Simulation summary

Formula	Space group	Functional	Remark	Result
CrAs2P2	P21/c	DFT-PBE	another spin order may be lower	total spin moment per formula unit 2.01 μB
CaPbTi2O6	R3	DFT-r2SCAN	-	total magnetic moment 0.00 μB per formula unit
VWS3Se	P3m1	r2SCAN+D3(BJ)+SOC	another spin order may be lower	magnetic moment 0.95 μB/formula unit
Mg5Al2Po3Se5	Cm	r2SCAN+rVV10	-	total spin moment per formula unit 0.00 μB
Li7U2N6	Cmmm	DFT-r2SCAN	-	magnetic moment 0.00 μB per formula unit
clinopyroxene CaNiGe2O6	-	r2SCAN+U	-	total magnetic moment 0.00 μB per formula unit
MgCdNp2O8	Cmmm	r2SCAN+U	-	net magnetic moment 0.00 μB/formula unit
MgBeHfS4	Pnma	DFT-r2SCAN	-	net magnetic moment 0.00 μB per formula unit
ScF3	P6/mmm	DFT-r2SCAN	-	total magnetization per formula unit 0.00 Bohr magnetons
ThGa2	I41/amd	DFT-PBEsol	-	magnetic moment 0.00 μB/formula unit
NpIn3	Pm-3m	TASK	-	total magnetic moment 0.00 μB per formula unit
NbV3O10	P-4m2	r2SCAN+rVV10	-	total spin moment 0.00 μB per formula unit
C54 NbSi2	-	DFT-r2SCAN	-	magnetic moment per formula unit 0.00 μB
TiMnPt2	P4/mmm	PBEsol+SOC	-	net moment per formula unit 2.69 μB
Y8PtS3	P63mc	r2SCAN+rVV10	-	total magnetic moment 0.21 μB per formula unit
Mn2FeGe	F-43m	DFT-PBEsol	doubtful; other calculations of this phase find no net moment	total spin moment 2.04 μB/formula unit
Na2Co12Si7	P-6	DFT-r2SCAN	-	total magnetization per formula unit 0.00 Bohr magnetons
BaNiZnCl6	P312	DFT-PBEsol	another spin order may be lower	net moment 2.00 μB/formula unit
CsCd2I5	P21/m	r2SCAN+rVV10	-	net moment 0.00 μB/formula unit
Ti4Cd3Hg	I4/mmm	DFT-HSE06	another spin order may be lower	total spin moment 5.60 μB per formula unit
MnSb2Se5	P63/mmc	r2SCAN+rVV10	-	magnetic moment per formula unit 0.00 μB
Ni3ZnGa2	P6/mmm	DFT-r2SCAN	-	net moment 0.00 μB/formula unit
Re4Si7	P-4c2	DFT-r2SCAN	-	total spin moment 0.00 μB/formula unit
MnZnS2	P4/mmm	DFT-HSE06	another spin order may be lower	magnetic moment 4.98 μB/formula unit